Within DFT-r2SCAN, TaWRu4Ir2 in C2/m is found to have a unit cell volume (16 atoms) of 230.2 Å³. Within r²SCAN+rVV10, CsVH3 in P4/mmm is found to have a unit cell volume of 162.8 Å³ and a number of atoms in the cell of 10.